Simulation summary

When forsterite (Mg2SiO4) (Pnma, no. 62) (evaluated at temperature T = 600 K) is calculated with r²SCAN, the median velocity of phonons carrying heat along the best-conducting direction is 3.7 km s⁻¹ and the τ_median of heat carriers along the axis of largest κ is 2.1 ps.
When the SnSi2O6 (1 0 0) surface (C2/c, no. 15) (O termination above Sn, from the bulk band edges) is calculated with r²SCAN, the surface ionization energy is 8.6 eV.
When Sn2BeMgAs4 (I-4, no. 82) is calculated with HSE06 + spin-orbit coupling, the intrinsic Seebeck coefficient along the a axis at 600 K is -486 μV/K, the intrinsic Seebeck coefficient along the a axis at 900 K is -312 μV/K and the Seebeck coefficient along c at zero doping and T = 900 K is 2 μV/K.
When FeTlO3 (Pnma, no. 62) is calculated with r²SCAN+U and HSE06, the εs is 55.